Q: What does r²SCAN give for Ba2CaCu2HgO6 in P4/mmm?
A: The shear modulus is 33.7 GPa, the Young's modulus is 89.6 GPa, the Poisson ratio is 0.33, the density is 6.41 g/cm³, the hydrostatic bulk modulus is 84.1 GPa and the universal anisotropy index is 3.5.
As measured, Ba2CaCu2HgO6 (Hg-1212, P4/mmm) has a bulk modulus of 84 GPa (optimally doped).

Q: What does r²SCAN give for SrLaMgTaO6 in Pc?
A: The shear modulus is 83.0 GPa, the Young's modulus is 210 GPa, the Poisson ratio is 0.27, the density is 6.90 g/cm³, the hydrostatic bulk modulus is 149 GPa and the universal anisotropy index is 0.11.

Q: What does r²SCAN give for RbNaLi6Si2O8 in C2/m?
A: The shear modulus is 42.9 GPa, the Young's modulus is 107 GPa, the Poisson ratio is 0.25, the density is 2.90 g/cm³, the hydrostatic bulk modulus is 70.9 GPa and the universal anisotropy index is 0.16.

Q: What does r²SCAN give for BaAg2Si2 in I4/mmm?
A: The shear modulus is 40.6 GPa, the Young's modulus is 102 GPa, the Poisson ratio is 0.26, the density is 6.24 g/cm³, the hydrostatic bulk modulus is 70.0 GPa and the universal anisotropy index is 0.25.

Q: What does r²SCAN give for NaSbP2S6 in P21/c?
A: The shear modulus is 11.4 GPa, the Young's modulus is 28.7 GPa, the Poisson ratio is 0.26, the density is 2.86 g/cm³, the hydrostatic bulk modulus is 19.6 GPa and the universal anisotropy index is 0.30.

Task: estimate the r²SCAN+rVV10 result for Tl3PbCl5 in P41.
Answer: shear modulus 7.9 GPa, Young's modulus 21.6 GPa, Poisson ratio 0.36, density 6.45 g/cm³, hydrostatic bulk modulus 26.0 GPa and universal anisotropy index 1.0

Q: What does r²SCAN give for NbAuGa2 in P4/mmm?
A: The shear modulus is 55.6 GPa, the Young's modulus is 149 GPa, the Poisson ratio is 0.34, the density is 11 g/cm³, the hydrostatic bulk modulus is 152 GPa and the universal anisotropy index is 0.47.

Q: What does r²SCAN give for Ta2BS in P63/mmc?
A: The shear modulus is 130 GPa, the Young's modulus is 320 GPa, the Poisson ratio is 0.23, the density is 12 g/cm³, the hydrostatic bulk modulus is 201 GPa and the universal anisotropy index is 0.10.